Calculated properties

Li4LaCu3F12 (space group Im-3) by DFT (r2SCAN) => hull distance 27 meV per atom, cohesive energy 4.45 eV per atom, electronic DOS g(EF) 0.76 per eV per atom, bare linear specific-heat coefficient γb 36.0 mJ/(mol K²), D_calc 4.74 g/cm^3
Na4Cu2TiSnO8 (space group P-1) by a learned potential, harmonic, at constant volume, without any electrons' part, on a structure that the potential relaxed and DFT didn't => harmonic heat capacity at 298 K by a learned potential 320 J/(mol K)